Computed values

Q: What does vdW-DF give for Ba2AgAuO4 [C2/m, monoclinic]?
A: The unit-cell volume is 309.3 Å³, the number of atoms in the cell is 16 and the volume per atom is 19.33 Å³.